formula; symmetry; functional; equilibrium crystal shape (ECS) elongation; flatness of the equilibrium crystal habit; fraction of the Wulff shape covered by the predominant {hkl} family [%]; weighted surface energy of the Wulff shape [J/m2]; E_f of a 5 nm nanoparticle [eV per atom]; Wadell sphericity of the Wulff polyhedron
NiMnF6; R-3; r2SCAN+U; 1.01; 1; 94; 0.48; -2.413; 0.83
Cu5Sn2Te7; C2; r2SCAN+rVV10; 1.03; 1; 24; 0.53; -0.044; 0.95